Computed values

- Sc2Pd9Sb (P4/mmm): DFT-r2SCAN shear modulus of elasticity 67.4 GPa, modulus of elasticity 178 GPa, Poisson ratio (ν) 0.32, density ρ 10.2 g/cc, bulk modulus (K) 162 GPa, universal anisotropy index (5G_V/GR + KV/KR − 6) 0.33
- HfTa2Sb (Cmcm): DFT-r2SCAN shear modulus of elasticity 52.0 GPa, modulus of elasticity 141 GPa, Poisson ratio (ν) 0.36, density ρ 13.8 g/cc, bulk modulus (K) 162 GPa, universal anisotropy index (5G_V/GR + KV/KR − 6) 1.7
- Ba2CaC6O6N6 (R-3): DFT-r2SCAN shear modulus of elasticity 25 GPa, modulus of elasticity 65 GPa
- C11H24BrNO2 (P-1): r²SCAN+rVV10 shear modulus of elasticity 4.9 GPa, modulus of elasticity 13.0 GPa, Poisson ratio (ν) 0.32, density ρ 1.42 g/cc, bulk modulus (K) 11.3 GPa, universal anisotropy index (5G_V/GR + KV/KR − 6) 1.7
- Sc4CoNi2Pd (R-3m): DFT-r2SCAN shear modulus of elasticity 52.2 GPa, modulus of elasticity 135 GPa, Poisson ratio (ν) 0.30, density ρ 5.91 g/cc, bulk modulus (K) 111 GPa, universal anisotropy index (5G_V/GR + KV/KR − 6) 0.00
- Al3PdCo2Zr3 (P-62m): DFT-r2SCAN shear modulus of elasticity 64.1 GPa, modulus of elasticity 167 GPa, Poisson ratio (ν) 0.30, density ρ 6.48 g/cc, bulk modulus (K) 140 GPa, universal anisotropy index (5G_V/GR + KV/KR − 6) 1.7
- double perovskite OsSm2LiO6: DFT-r2SCAN shear modulus of elasticity 63.9 GPa, modulus of elasticity 165 GPa, Poisson ratio (ν) 0.29, density ρ 8.33 g/cc, bulk modulus (K) 132 GPa, universal anisotropy index (5G_V/GR + KV/KR − 6) 0.33
- Ga10FeLa2 (I4/mmm): DFT-r2SCAN shear modulus of elasticity 34.3 GPa, modulus of elasticity 89.8 GPa, Poisson ratio (ν) 0.31, density ρ 6.83 g/cc, bulk modulus (K) 77.7 GPa, universal anisotropy index (5G_V/GR + KV/KR − 6) 0.15
- tribarium silicate (I4/mcm): DFT-r2SCAN shear modulus of elasticity 40.0 GPa, modulus of elasticity 103 GPa, Poisson ratio (ν) 0.29, density ρ 5.75 g/cc, bulk modulus (K) 82.1 GPa, universal anisotropy index (5G_V/GR + KV/KR − 6) 0.30
- HgPbK2S4 (I-42m): r²SCAN+rVV10 shear modulus of elasticity 16 GPa, modulus of elasticity 40 GPa
- Ga2NiLa (C2/m): DFT-r2SCAN shear modulus of elasticity 48 GPa, modulus of elasticity 121 GPa
- Ti4C2S (Cmcm): DFT-r2SCAN shear modulus of elasticity 105 GPa, modulus of elasticity 264 GPa, Poisson ratio (ν) 0.27, density ρ 4.77 g/cc, bulk modulus (K) 187 GPa, universal anisotropy index (5G_V/GR + KV/KR − 6) 0.46
- Tc3O8 (Pmma): DFT-r2SCAN shear modulus of elasticity 110 GPa, modulus of elasticity 282 GPa
- Ga2AuCa (Cmcm): DFT-r2SCAN shear modulus of elasticity 45.7 GPa, modulus of elasticity 114 GPa, Poisson ratio (ν) 0.25, density ρ 8.00 g/cc, bulk modulus (K) 75.4 GPa, universal anisotropy index (5G_V/GR + KV/KR − 6) 0.27
- fergusonite lanthanum niobate: DFT-r2SCAN shear modulus of elasticity 39 GPa, modulus of elasticity 104 GPa
- L12 ZnCu3: DFT-r2SCAN shear modulus of elasticity 47 GPa, modulus of elasticity 128 GPa
- Pd2CaP2 (I4/mmm): DFT-r2SCAN shear modulus of elasticity 51.2 GPa, modulus of elasticity 135 GPa, Poisson ratio (ν) 0.32, density ρ 6.28 g/cc, bulk modulus (K) 121 GPa, universal anisotropy index (5G_V/GR + KV/KR − 6) 0.30
- Sr8Rh3RuO16 (I-4): DFT-r2SCAN shear modulus of elasticity 60.3 GPa, modulus of elasticity 158 GPa, Poisson ratio (ν) 0.31, density ρ 5.91 g/cc, bulk modulus (K) 137 GPa, universal anisotropy index (5G_V/GR + KV/KR − 6) 0.26
- Co4ThNd (Pmmm): DFT-r2SCAN shear modulus of elasticity 32 GPa, modulus of elasticity 87 GPa
- InMgAgS3 (Cm): r²SCAN+rVV10 shear modulus of elasticity 15 GPa, modulus of elasticity 42 GPa
- Ti2Pt9Au (P4/mmm): DFT-r2SCAN shear modulus of elasticity 85.6 GPa, modulus of elasticity 230 GPa, Poisson ratio (ν) 0.34, density ρ 18.5 g/cc, bulk modulus (K) 245 GPa, universal anisotropy index (5G_V/GR + KV/KR − 6) 0.26
- Pt9FeSc2 (P4/mmm): DFT-r2SCAN shear modulus of elasticity 97.5 GPa, modulus of elasticity 256 GPa, Poisson ratio (ν) 0.31, density ρ 17.1 g/cc, bulk modulus (K) 228 GPa, universal anisotropy index (5G_V/GR + KV/KR − 6) 0.34
- Ba2Zn3InGe4 (P-4m2): DFT-r2SCAN shear modulus of elasticity 34.8 GPa, modulus of elasticity 86.9 GPa, Poisson ratio (ν) 0.25, density ρ 6.38 g/cc, bulk modulus (K) 57.6 GPa, universal anisotropy index (5G_V/GR + KV/KR − 6) 0.42
- InCsTe2 (C2/c): r²SCAN+rVV10 shear modulus of elasticity 6 GPa, modulus of elasticity 16 GPa
- Ir5CrMg2B2 (P4/mbm): DFT-r2SCAN shear modulus of elasticity 118 GPa, modulus of elasticity 302 GPa, Poisson ratio (ν) 0.28, density ρ 13.9 g/cc, bulk modulus (K) 232 GPa, universal anisotropy index (5G_V/GR + KV/KR − 6) 0.15
- Y8As3PS4 (R-3m): DFT-r2SCAN shear modulus of elasticity 59.6 GPa, modulus of elasticity 146 GPa, Poisson ratio (ν) 0.23, density ρ 5.00 g/cc, bulk modulus (K) 88.7 GPa, universal anisotropy index (5G_V/GR + KV/KR − 6) 0.64
- gallium monoxide (Pbca): DFT-r2SCAN shear modulus of elasticity 49 GPa, modulus of elasticity 124 GPa
- manganese(II) phosphate (P21/c): r²SCAN+U shear modulus of elasticity 36 GPa, modulus of elasticity 96 GPa
- arsenopyrite (iron arsenic sulfide): DFT-r2SCAN shear modulus of elasticity 130 GPa, modulus of elasticity 304 GPa
- Sn3Se4 (R-3m): r²SCAN+rVV10 shear modulus of elasticity 14.1 GPa, modulus of elasticity 37.8 GPa, Poisson ratio (ν) 0.34, density ρ 6.03 g/cc, bulk modulus (K) 37.9 GPa, universal anisotropy index (5G_V/GR + KV/KR − 6) 1.4
- Ru4Cu3YO12 (Im-3): r²SCAN+U shear modulus of elasticity 91 GPa, modulus of elasticity 241 GPa
- antifluorite diberyllium boride (Fm-3m): DFT-PBEsol shear modulus of elasticity 114 GPa, modulus of elasticity 273 GPa; vs measured: shear modulus 123 GPa (ceramic, ultrasonic velocity)